Computed values

When Ba7Sr16CaFe16N32 in P1 is calculated with DFT-r2SCAN, the magnetic moment is 0.00 μB per formula unit.
We ran r2SCAN+U on NaMg7GeV15O32 in P1 and found that its magnetic moment per formula unit is 2.00 μB.
When Ti3Zn2Al2 in Cmmm is calculated with DFT-r2SCAN (remark: the magnetic order is undecided), the total spin moment is 0.00 μB per formula unit.
We ran DFT-PBEsol on MgAuGa in P-62m and found that its total magnetic moment is 0.00 μB per formula unit.
We ran HISS on YMoO3 in Pnma (remark: not the ground state) and found that its total spin moment is 3.0 μB per formula unit.
When AgAu in R-3m is calculated with r2SCAN+rVV10, the total spin moment is 0.00 μB per formula unit.
When Zr2O in I41/amd is calculated with DFT-r2SCAN, the magnetic moment is 0.00 μB/formula unit.
We ran r2SCAN+rVV10 on PmI3 in P63/mmc (remark: 4f moments left out) and found that its magnetic moment per formula unit is 0.00 μB.
When Cr2Sb2Fe2O9 in P21/c is calculated with DFT-r2SCAN, the net moment per formula unit is 0.00 μB.
When ZnTi4N3 in P63/mmc is calculated with DFT-r2SCAN, the total spin moment per formula unit is 0.00 μB.
When Ni7Au2 in P-62m is calculated with DFT (LDA) (remark: another spin order may be lower), the magnetic moment per formula unit is 4.03 μB.
We ran r2SCAN+rVV10 on Ge2AsTe3 in Immm and found that its net moment per formula unit is 0.00 μB.
When Gd8Lu7YO24 in P-1 is calculated with DFT-r2SCAN (remark: the magnetic order is undecided), the magnetic moment per formula unit is 0.00 μB.
When RaBiCuS3 in P4/nmm is calculated with DFT-r2SCAN, the total spin moment is 0.00 μB per formula unit.
When Li2MnZr2Br12 in P-31m is calculated with r2SCAN+rVV10 (remark: the magnetic order is undecided), the total spin moment is 5.00 μB/formula unit.
We ran r2SCAN+U on KZnMoF6 in Imma and found that its total magnetization is 0.00 μB per formula unit.